{"formula": "monoclinic potassium antimonide (KSb)", "sg": "#14", "xc": "RPBE", "volume of the conventional unit cell (Z = 8) [Å³]": 681.4}
{"formula": "orthorhombic calcium gallium arsenide (Ca5Ga2As4)", "sg": "#64", "xc": "PET-OMat-S (machine-learned potential)", "conventional cell volume [Å³]": 1316, "number of atoms in the cell": 44}
{"formula": "tetragonal InCuGeO4", "sg": "#82", "xc": "MACE-MPA-0 (machine-learned potential)", "volume of the conventional unit cell (14 atoms) [Å³]": 214.6, "volume per atom [Å³]": 15.33}
{"formula": "Nb2Br7Cl", "sg": "Cc", "xc": "r²SCAN+D4", "unit cell volume [Å³]": 1135, "number of atoms in the cell": 40}
{"formula": "trigonal WTaS2Se2", "sg": "#156", "xc": "rVV10", "cell volume [Å³]": 124.3, "number of formula units Z": 1, "volume per atom [Å³]": 20.72}
{"formula": "PbCuAsS3", "sg": "Pmn21", "xc": "OFR2", "cell volume V [Å³]": 535.0, "number of atoms in the cell": 24}
{"formula": "rhombohedral Zn3CdSeTe3", "sg": "#160", "xc": "HISS", "cell volume (hexagonal axes, 24 atoms) [Å³]": 682.6}
{"formula": "rhombohedral sodium silver indium fluoride (Na2AgInF6)", "sg": "#146", "xc": "DFT-r2SCAN", "cell volume V (hexagonal axes, 30 atoms) [Å³]": 435.6}
{"formula": "orthorhombic sodium platinum arsenide (Na2PtAs)", "sg": "#63", "xc": "DFT-r2SCAN", "unit cell volume (Z = 4) [Å³]": 336.8, "volume per atom [Å³]": 21.05}
{"formula": "L11 AgPt", "sg": "#166", "xc": "DFT-r2SCAN", "conventional cell volume (hexagonal axes) [Å³]": 96.42, "number of atoms in the cell": 6, "volume per atom [Å³]": 16.07}
{"formula": "tetragonal silver magnesium indium telluride (AgMg2InTe4)", "sg": "#121", "xc": "DFT-HSE06", "unit cell volume [Å³]": 544.2, "number of formula units Z": 2}
{"formula": "monoclinic strontium hafnium lead oxide (Sr4HfPbO8)", "sg": "#10", "xc": "HISS+SOC", "unit cell volume [Å³]": 209.7, "number of atoms in the cell": 14}
{"formula": "tetragonal lanthanum nickel arsenide (LaNiAs2)", "sg": "#119", "xc": "DFT-r2SCAN", "unit-cell volume (8 atoms) [Å³]": 164.2}
{"formula": "orthorhombic barium palladium oxide (Ba3PdO4)", "sg": "#63", "xc": "r²SCAN+rVV10", "unit cell volume [Å³]": 609.9, "number of formula units Z": 4}
{"formula": "MgTa2O6", "sg": "Imm2", "xc": "MACE-MPA-0 (machine-learned potential)", "unit cell volume (Z = 2) [Å³]": 224.4}
{"formula": "Heusler GaNbNi2", "sg": "#225", "xc": "optB86b-vdW", "volume of the unit cell (16 atoms) [Å³]": 210.6, "volume per atom [Å³]": 13.16}